Compound; Space group; Functional; Remark; Result
D022 Ni3V; -; r²SCAN; -; bulk modulus B 241 GPa
Mn2Pr2O3Se2; I4/mmm; r²SCAN; -; "Mn–O nearest-neighbor distance 2.04 Å; Pr–O nearest-neighbor distance 2.37 Å; Mn–Se nearest-neighbor distance 2.80 Å"
V2ZnGa; P4/mmm; r²SCAN; -; "V 3d partial density of states at the Fermi level per eV per V atom 0.48; Zn 3d partial density of states at the Fermi level per eV per Zn atom 0.011; Ga 4s partial density of states at the Fermi level per eV per Ga atom 0.022; Ga 4p partial density of states at the Fermi level per eV per Ga atom 0.21"
TbO2H2Cl; P21/m; HSE06; 4f levels left out; calculated lowest direct bandgap 6.22 eV